Simulation summary

HgNi$_{2}$F$_{6}$ (space group P$\bar{3}$1m) by r²SCAN+U -> ab-plane hole mass 4.7 mₑ, effective hole mass along the crystallographic c axis 2.7 mₑ
β-Ga$_{2}$Se$_{3}$ (space group Cc), antisite selenium on the gallium sublattice (Se$_{Ga}$), site 4a: 0.03 0.25 0.5 by r²SCAN with HSE06 band edges -> number of unpaired electrons in the +3 charge state 0.00, number of unpaired electrons in the +1 charge state 0.00, number of unpaired electrons in the 0 charge state 1, number of unpaired electrons in the -1 charge state 0.00, number of unpaired electrons in the -2 charge state 1, number of unpaired electrons in the -3 charge state 0.00
MgHgZn2S4 (space group I-42m), (001) surface, ending in half a plane of Zn over 2 S, from the bulk band edges by HSE06 hybrid DFT -> CBM depth below vacuum 3.73 eV
Tl$_{2}$HfSe$_{3}$ (space group P2$_{1}$/m), nitrogen at the selenium position (N$_{Se}$), 2e site at (0.69, 0.25, 0.01), most favorable growth conditions for the defect by r²SCAN+rVV10 with HSE06 band edges -> defect formation energy at the valence band maximum (q = 0) 1.05 eV, defect formation energy at the valence band maximum (q = -1) 1.05 eV
ScTi2P (space group Cmcm) by r2SCAN meta-GGA -> mean net atomic charge of Sc from Bader analysis 1.32 e, mean net atomic charge of Ti from Bader analysis 0.44 e, mean net atomic charge of P from Bader analysis -2.20 e
Hf$_{4}$GaN$_{2}$(10$\bar{1}$1) slab (space group P6$_{3}$/mmc) by r2SCAN meta-GGA -> surface formation energy 2.01 J m-2
Tl$_{8}$NpSe$_{6}$ (space group R$\bar{3}$) by r²SCAN+rVV10 -> mean net atomic charge of Tl from Bader analysis 0.46 e, mean net atomic charge of Np from Bader analysis 1.86 e, mean net atomic charge of Se from Bader analysis -0.92 e
Y3Zn2In9 (space group Immm) by r2SCAN meta-GGA -> density of states at the Fermi energy 0.29 per eV per atom
GdCd$_{5}$AlSn$_{5}$Sb$_{3}$As$_{9}$(122) slab (space group P1) by r2SCAN meta-GGA -> surface formation energy 0.50 J m-2
TaAu3 (space group I4/mmm) by mBEEF -> average volume per atom 16.7 Å³/atom
HfCo$_{4}$Al$_{8}$ (space group I4/mmm) by r2SCAN meta-GGA -> interband contribution to ε$_{2}$ at 0.5 eV 115, interband contribution to ε$_{2}$ at 0.75 eV 64, interband contribution to ε$_{2}$ at 1 eV 36, interband contribution to ε$_{2}$ at 1.25 eV 23, interband contribution to ε$_{2}$ at 1.5 eV 17, interband contribution to ε$_{2}$ at 2 eV 12
Li$_{5}$Ni$_{4}$N$_{4}$ (space group P$\bar{6}$m2) by r2SCAN meta-GGA -> average volume per atom 12.6 Å³/atom